r2SCAN+rVV10 gives Ca3BiP in Pmmn a mean Bader basin volume (Ca) of 15.8 Å³, a mean Bader basin volume (Bi) of 57.7 Å³ and a mean Bader basin volume (P) of 41.2 Å³.